Calculated properties

1. ZnAl2TaS6 [R-3m]: r²SCAN+rVV10 magnetic moment per formula unit 0.34 μB
2. Pb2ZnNiO6 [R3]: r²SCAN+U total spin moment 0.00 μB/formula unit
3. AlTa4Te4Se4 [F-43m]: r²SCAN+rVV10 net magnetic moment 0.9 μB/formula unit
4. Cu3TaNbO8 [P1]: AM05 (remark: not the ground state) net magnetic moment per formula unit 1.68 μB